Simulation summary

CdSnGeO₅ (#15) was studied in DFT (PBEsol), where its volume of the conventional unit cell (Z = 4) equals 408.8 Å³.
Within DFT-LDA, SrCaTi₂O₆ (strontium calcium titanium oxide) (#123) is found to have a volume of the unit cell (10 atoms) of 112.6 Å³.
Mg2Cd3SeTe4 (R3m) was studied in vdW-DF-cx, where its unit cell volume (hexagonal axes) equals 982.2 Å³ and its number of formula units Z equals 3.
ScTi2N3 (C2/m) was studied in r2SCAN meta-GGA, where its conventional cell volume equals 240.2 Å³, its number of formula units Z equals 4 and its volume per atom equals 10.01 Å³.
fcc argon was studied in DFT-LDA, where its volume of the unit cell (4 atoms) equals 120.2 Å³.
RbIrS2 (R3m) was studied in DFT (PBEsol), where its unit cell volume (hexagonal axes) equals 248.5 Å³ and its number of atoms in the cell equals 12.
Rh4SiAs3 (Pm) was studied in r2SCAN meta-GGA, where its cell volume V (8 atoms) equals 121.0 Å³.
BaAu₂PbTe₄ (barium gold lead telluride) (#23) was studied in SCAN, where its cell volume equals 561.7 Å³ and its number of atoms in the cell equals 16.